Simulation summary

In$_{0.375}$Ga$_{0.625}$As$_{0.875}$Sb$_{0.125}$/In$_{0.0625}$Al$_{0.625}$Ga$_{0.3125}$As$_{0.4375}$Sb$_{0.5625}$ heterojunction, coherently strained to (001)-oriented InP / HSE06 with spin–orbit coupling / conduction band offset (second layer relative to the first layer): 0.961 eV / valence band offset (first layer relative to the second layer): -0.0163 eV / calculated band gap E$_{g}$ of the first layer: 0.502 eV / calculated band gap E$_{g}$ of the second layer: 1.45 eV
C-terminated WC(0001) covered by Pd(111) / r2SCAN+rVV10 / separation work: 4.79 J m⁻² / work of adhesion (limited to the metal's work of cohesion): 3.78 J m⁻² / contact angle: 0 ° / interface distance d$_{int}$: 1.57 Å
orthorhombic CrIr$_{2}$ in Cmcm, #63 / r2SCAN meta-GGA / formation energy per atom: -0.1 eV/atom
monoclinic Ni$_{4}$Cu$_{2}$Si$_{7}$ in C2/m, #12 / r2SCAN meta-GGA / wavelength of the reflectance dip: 620 nm / reflectance at the local minimum of the reflection spectrum: 46 %
monoclinic Ga$_{2}$Al$_{3}$O$_{8}$ in C2/m, #12, (110) facet, terminated by O over O and Ga / r2SCAN meta-GGA / average surface stress (f$_{xx}$ + f$_{yy}$)/2 (positive in tension): 0.2 N/m
Ba5Hf4S13 in I4/mmm / HSEsol, of the electrons alone, at long wavelengths / birefringence: 0.068 / index of refraction (n): 2.632
monoclinic Rb$_{2}$CePmS$_{4}$ in P2/m, #10 / r2SCAN+rVV10 / energy separation to the next valence band of the same spin: 1.97 eV / absolute energy difference between the majority- and minority-spin VBMs: 2.00 eV
orthorhombic ScFe$_{4}$Si$_{2}$ in Pnnm, #58, (110) facet, terminated by Fe over Fe and FeSi / r2SCAN meta-GGA / vacuum work function: 3.9 eV
monoclinic Ba$_{3}$LaPu$_{2}$O$_{9}$ in C2/m, #12 / r2SCAN meta-GGA / energy above hull (E$_{hull}$): 57 meV atom⁻¹ / E$_{coh}$ per atom: 6.06 eV/atom / crystallographic density D$_{x}$: 7.51 g/cm^3 / SOC-corrected formation energy: -3.293 eV/atom
tetragonal yttrium oxide chloride / r2SCAN meta-GGA / averaged Y self-IFC: 203 N/m / averaged O self-IFC: 195 N/m / averaged Cl self-IFC: 64 N/m
trigonal PdNi$_{2}$ in P$\bar{3}$m1, #164 / EAM (force field) / lowest optical-branch frequency at the BZ center (negative for an imaginary mode): 84.00 cm⁻¹
Sr16MoSi7O32 in P1, (001) surface / DFT (PBEsol) (remark: perhaps lowered by a distortion) / γ$_{surf}$: 0.8 J m⁻²
rhombohedral Y$_{6}$TcO$_{12}$ in R$\bar{3}$, #148 / HSE06 hybrid DFT / maximum magnitude of the atomic-sphere moment μ(Tc): 0.57 μ_B
cubic Sr$_{4}$GeP$_{4}$ in P$\bar{4}$3n, #218, temperature: 300, mass of: P, mass: 74.9 / Boltzmann equation in r2SCAN+rVV10, with P's mass set to 74.9 / relative coherence contribution to the lattice thermal conductivity at 300 K (BTE, r2SCAN, one element's mass changed): 20.08 % / relative weight of four-phonon processes in the scattering of heat-conducting phonons at 300 K after changing the mass of one atomic species (r2SCAN Boltzmann transport): 2.6 % / κ-weighted median phonon MFP at 300 K with mass substitution on one element (Boltzmann transport, r2SCAN meta-GGA): 66.5 nm / a-axis lattice thermal conductivity κ$_{lat}$ at 300 K with mass substitution on one element (r2SCAN, phonon BTE): 2.04 W/(m·K) / r2SCAN lattice thermal conductivity κ$_{lat}$ in the b direction at 300 K from the Boltzmann transport equation with one element's mass altered: 2.04 W/(m·K) / r²SCAN Boltzmann transport lattice thermal conductivity κ$_{lat}$ along c at 300 K with an artificial mass for one element: 2.04 W/(m·K)
tetragonal CaSF in I4/mmm, #139 / r2SCAN meta-GGA / d$_{NN}$(S–S): 2.09 Å / first-neighbor distance r(Ca–F): 2.34 Å
tetragonal Fe$_{3}$VSe$_{4}$ in P$\bar{4}$, #81 / r2SCAN meta-GGA / mean phonon frequency ⟨ω⟩ for Fe atoms: 181 cm⁻¹ / mean phonon frequency ⟨ω⟩ for V atoms: 268 cm⁻¹ / mean phonon frequency ⟨ω⟩ for Se atoms: 158 cm⁻¹
rhombohedral Ta$_{6}$CN$_{5}$ in R32, #155 / HSE06 hybrid DFT / DOS within ~0.4 eV of E$_{F}$: 0.282 states/eV per atom
AgAuSe in C2/m / r2SCAN meta-GGA / elastic constant C$_{44}$: 21.6 GPa / elastic constant C$_{55}$: 16.8 GPa / elastic constant C$_{66}$: 11.1 GPa / elastic constant C$_{15}$: -4.6 GPa / elastic constant C$_{25}$: -7.6 GPa / elastic constant C$_{35}$: -6.6 GPa
zinc blende mercury(II) selenide in F$\bar{4}$3m, #216 / HSE06 hybrid DFT / formation energy per atom: -0.3 eV/atom [experimental value: formation enthalpy = -57 kJ/mol (α, 298.15 K, third-law evaluation, uncertainty 20, torsion-effusion vapour pressure)]
triclinic LaFeAl$_{11}$ in P$\bar{1}$, #2, neutral aluminum vacancy defect (next to 10 Al), 26-site supercell / HSE06 hybrid DFT / DOS within ~0.4 eV of E$_{F}$: 0.344 states/eV per atom
tetragonal ZrRh$_{2}$Au in P4/mmm, #123 / r2SCAN meta-GGA / formation energy per atom: -0.7 eV/atom
tetragonal Ti$_{5}$Pd$_{4}$Pt in P4/mmm, #123 / r2SCAN meta-GGA / density of states at the Fermi energy including spin-orbit interaction: 0.76 per eV per atom
trigonal MnSnF$_{6}$ in P312, #149 / r2SCAN+U / 2p orbital population per F atom (occupied states): 5.6 / VBM-referenced center of mass of the occupied F 2p partial DOS: -4.02 eV
fluorite-type NbH2 in Fm-3m / r2SCAN meta-GGA / elastic constant C$_{11}$: 284 GPa / elastic constant C$_{12}$: 139 GPa / elastic constant C$_{44}$: 89.5 GPa